We ran r²SCAN on BaV2SiO8 in P-3 (temperature: 300 K) and found that its cutoff frequency for 50% of the phonon heat transport is 114 cm-1 and its cutoff frequency for 90% of the phonon heat transport is 408 cm-1.
We ran r²SCAN on the (101) surface of BaAl2Si2 in I4/mmm (terminated by Si over Al) and found that its E_surf is 0.80 J/m2.
We ran DD-RSH-CAM on Zr on La's site in La4Al2O9 in P21/c (site 4e at 0.47 0.58 0.19) and found that its donor level (+1/0) above Ev is 6.10 eV, its donor level (+1/0) below Ec is 1.10 eV, its acceptor level (0/-1) above Ev is 6.62 eV and its acceptor level (0/-1) below Ec is 0.59 eV.
We ran r²SCAN on pyrite-type PbO2 in Pa-3 and found that its volume-normalized absorption cross section of a small nanosphere in water (400–700 nm) is 7.1 μm²/μm³ and its volume-normalized absorption cross section of a small nanosphere in water (700–1350 nm) is 4.8 μm²/μm³.